Simulation summary

At the DFT (r2SCAN) level, ruthenium dioxide (RuO2) (space group C2/m, No. 12) shows a log moment slope with log volume of 0.98 and a hydrostatic bulk modulus of 162 GPa. Experiment gives RuO2 (P42/mnm) a bulk modulus of 270 GPa. At the DFT (r2SCAN) level, cesium potassium bismuth oxide (CsKBi2O4) (space group C2, No. 5) shows a hole mass (at 18° from c) of 1.1 m_e, a hole mass (along b) of 3.6 m_e and a hole mass (at 18° from the normal to the bc plane) of 7.9 m_e. At the DFT (r2SCAN) level, O3 P1 Y3 (space group P-1, No. 2) shows a calculated widest gap near the Fermi level of 1.688 eV and a calculated gap between filled and empty levels of 1.688 eV. According to r²SCAN+rVV10 with HSE06 band edges, Pna21 ZnCl2(010) on P-4m2 InGaSb2(100) [zincblende (110)], fit 3 has a valence offset (film less substrate) of -3.12 eV and a conduction offset (film less substrate) of 2.33 eV. According to r²SCAN + spin-orbit coupling, C4H10O (space group P1) has a valence spin splitting of 0.00 meV and a conduction spin splitting of 1 meV. At the rev-vdW-DF2 level, In2 Mg2 S3 Te2 (space group P-3m1, No. 164) shows a calculated band gap of 0.97 eV. According to DFT (r2SCAN), calcium platinum silicide (Ca2Pt3Si) (space group P6_3/mmc, No. 194) has a permittivity at 633 nm (ε1) of -2.7 and a permittivity at 633 nm (ε2) of 15. According to DFT (r2SCAN), Mg3Nb6O11 (space group P-3m1) has an electronic permittivity of 6.81, an ionic permittivity of 6.13, a refractive index of 2.61, a birefringence of 0.552, a reflectance below the gap of 0.199 and an electronic polarisability of 37.2 Å³ per formula unit. According to DFT (r2SCAN), Bi2 Mg6 N1 P1 (space group Fm-3m, No. 225) has a bulk modulus of 65 GPa. At the DFT (r2SCAN) level, Pt2TlSn (space group Pmmn) shows a mean Bader basin volume (Pt) of 22.2 Å³, a mean Bader basin volume (Tl) of 22.0 Å³ and a mean Bader basin volume (Sn) of 17.7 Å³. At the r²SCAN+U level, magnesium manganese oxide (Mg6MnO8) (space group Fm-3m, No. 225) shows a mean spins with what they induce (Mn) of 3 μB. At the MACE-MPA-0 (machine-learned potential) level, BiSb3Ge2O10 (space group P1) shows a shear modulus (Hill average) of 18.89 GPa, a Young's modulus (Hill average) of 48.11 GPa, a highest zone-centre vibration of the computed cell of 781.9 cm⁻¹, a Poisson's ratio (Hill average) of 0.273, a longitudinal speed of sound in a polycrystal of 3.219 km/s and a transverse speed of sound in a polycrystal of 1.798 km/s. According to DFT (PBEsol), zirconium cobalt antimonide (ZrCo2Sb2) (space group I4/mmm, No. 139) has a formation energy of -0.13 eV/atom. According to DFT (r2SCAN), Ba1 Mg1 Na2 O8 P2(10-10) surface (space group P-3, No. 147) (top layer O, then NaPO) has a surface energy of 1.06 J/m2. At the DFT (r2SCAN) level, barium europium platinum oxide (BaEu2PtO5) (space group P-4b2, No. 117) (at T = 300 K) shows a cubic forces at classical thermal displacements percent of harmonic of 17, a four phonon percent of heat carrying phonons scattering of 11 and a tunnelling percent of conductivity of 21. According to DFT (r2SCAN), Co2C (space group Pnnm) has a highest phonon frequency of 756 cm-1, a mean phonon frequency of 351 cm-1, a Debye temperature of the mean phonon frequency of 672 K, a widest phonon gap of 61 cm-1, a zero point energy of 65.2 meV/atom and an isochoric specific heat at 298 K of 0.445 J/(g K).